We ran r²SCAN+rVV10 on ordered Ca3BiAs0.5P0.5 (space group P2_1/c) (temperature: 300 K) and found that its third-order anharmonic force in classically sampled thermal configurations as a percent of the harmonic force is 19, its % of heat-carrying phonon scattering from 4ph processes is 13 and its coherence contribution to lattice thermal conductivity in percent is 22.